First-principles data

PdMg3P2 (space group P-4m2, tetragonal); r²SCAN; magnetic moment: 0.00 μB/formula unit
MnPbBr4 (space group P2/m, monoclinic); HISS (remark: another spin order may be lower); total spin moment per formula unit: 5.00 μB
ZnPt2Sc (space group Fm-3m, cubic); r²SCAN; total spin moment: 0.00 μB per formula unit
skutterudite Fe4CeP12; PBEsol; total magnetic moment: 0.00 μB per formula unit